{"formula": "copper palladium oxide CuPdO3", "sg": "Cmc2_1", "xc": "HSE06", "calculated least direct gap [eV]": 0.26}
{"formula": "Co-Sn-Pb compound Co2Sn3Pb", "sg": "Fmm2", "case": "P = 8 GPa", "xc": "r2SCAN", "lowest optical phonon at the zone centre (negative if imaginary) [cm⁻¹]": 102.9}
{"formula": "MoSTe/PtSe2 vdW heterojunction", "xc": "r²SCAN+rVV10", "binding energy [meV/Å²]": 16.68, "spacing [Å]": 3.675, "interface dipole [eV]": -0.251}
{"formula": "VCr3Al2", "sg": "P4mm", "xc": "r2SCAN", "magnetisation [T]": 0.056, "spin polarisation at Fermi level [%]": -33}
{"formula": "Na8GeAs4", "sg": "Fd-3m", "case": "C substituting for As (C_As), Δμ at the growth limit of lowest defect ΔHf", "xc": "r²SCAN with HSE06 band edges", "remark": "further charges may be stable", "formation energy with Fermi level in mid gap [eV]": 3.80}
{"formula": "V-Ag-Au compound VAgAu6", "sg": "P4/mmm", "xc": "r2SCAN", "electrons per atom (filled shells, V 3d)": 3.8, "band centre from the Fermi level (filled shells, V 3d) [eV]": -1.23, "electrons per atom (filled shells, Ag 4d)": 9.9, "band centre from the Fermi level (filled shells, Ag 4d) [eV]": -4.52, "electrons per atom (filled shells, Au 5d)": 9.7, "band centre from the Fermi level (filled shells, Au 5d) [eV]": -4.43}
{"formula": "RuNiRh", "sg": "I4mm", "xc": "rev-vdW-DF2", "volume [Å³ per atom]": 12.8}
{"formula": "C7H12Ag3N3O6S", "sg": "P-1", "xc": "r²SCAN+rVV10", "energy above hull [meV/atom]": 186, "cohesive energy [eV/atom]": 4.40, "density [g/cm³]": 3.13}
{"formula": "Cu3VTe2S2", "sg": "Cmm2", "xc": "HSE06", "calculated least direct gap [eV]": 1.57}
{"formula": "KZn(HPO4)(H2PO4)·H2O", "sg": "P-1", "xc": "r2SCAN", "electron Frohlich coupling": 3.43, "electron polaron binding [meV]": 193, "electron polaron mass [m_e]": 1.1, "hole Frohlich coupling": 15.8, "mean longitudinal polar phonon [meV]": 53}
{"formula": "AgCuCdSiS4", "sg": "I-4", "case": "holes", "xc": "r²SCAN + SOC", "remark": "The undoped crystal's own electrons and holes change the coefficient by 10 μV/K or more up to 10¹⁸ per cm³ at 900 K, and the second set's often at heavier doping and lower temperature too. Those values hang on the gap, and on giving electrons and holes the same relaxation time. r2SCAN usually makes a gap too narrow. HSE06 gives these bands a gap of 2.10 eV", "Seebeck coefficient at 600 K (doping 1e+18 per cm³) [μV/K]": 759, "Seebeck coefficient at 600 K (doping 1e+19 per cm³) [μV/K]": 561, "Seebeck coefficient at 600 K (doping 1e+20 per cm³) [μV/K]": 366, "Seebeck coefficient at 600 K (doping 1e+21 per cm³) [μV/K]": 184}
{"formula": "TlAcMnSe3", "sg": "P21/m", "xc": "r²SCAN+rVV10", "electrons per atom (filled shells, Tl 6s)": 1.9, "band centre from the valence band top (filled shells, Tl 6s) [eV]": -4.20, "electrons per atom (filled shells, Tl 6p)": 0.9, "electrons per atom (filled shells, Mn 3d)": 5.4, "band centre from the valence band top (filled shells, Mn 3d) [eV]": -2.79, "electrons per atom (filled shells, Ac 6d)": 1.8}
{"formula": "lithium thallium plutonium sulfide Li2Tl2PuS4", "sg": "C2/m", "xc": "r2SCAN", "mean Bader basin volume (Li) [Å³]": 3.4, "mean Bader basin volume (Tl) [Å³]": 30.6, "mean Bader basin volume (Pu) [Å³]": 18.8, "mean Bader basin volume (S) [Å³]": 30.7}
{"formula": "Ru2Ti2CN", "sg": "Pm", "xc": "PBEsol", "remark": "doubtful: it relaxed to a cell whose proportions differ from the given one's by over 8%", "bulk modulus [GPa]": 258}
{"formula": "Sc-Zr-Au-In compound ScZrAuIn", "sg": "P4mm", "xc": "r2SCAN", "mean Bader charge (Sc) [e]": 1.48, "mean Bader charge (Zr) [e]": 1.18, "mean Bader charge (Au) [e]": -1.59, "mean Bader charge (In) [e]": -1.07}
{"formula": "Ti-Pd-Al compound TiPd4Al", "sg": "C2/m", "xc": "r2SCAN", "elastic constant (C46) [GPa]": -1.0}